First-principles data

orthorhombic HfO$_2$ (hafnium oxide) (space group Pca2$_1$), F$_{O}$-Al$_{Hf}$ by HSE (remark: the host may rearrange around Al_Hf–F_O(+2); shallow levels aren't counted) => highest stable charge 2 e